First-principles data

r2SCAN predicts that DyCo3B2 in P6/mmm (remark: 4f moments left out) has a net magnetic moment of 0.00 μB/formula unit.
r2SCAN gives Na7Ni5AgO10 in Cm (remark: another spin order may be lower) a net magnetic moment of 3.86 μB/formula unit.
r2SCAN predicts that Sr3Ni4Ir2 in C2/m has a net magnetic moment of 0.00 μB/formula unit.
r2SCAN+U gives Li2FeF4 in P2_1/c a net magnetic moment of 0.00 μB/formula unit.
r2SCAN+U gives BaNiInO4 in Pnma a net magnetic moment of 0.00 μB/formula unit.
HSE06+D3 predicts that BiSbTe2S in R3m has a net magnetic moment of 0.00 μB/formula unit.
r2SCAN gives ScMn6Ge6 in Immm a net magnetic moment of 12.82 μB/formula unit.
r2SCAN+U+rVV10 predicts that Sr2MnO3F in P4/nmm has a net magnetic moment of 0.00 μB/formula unit.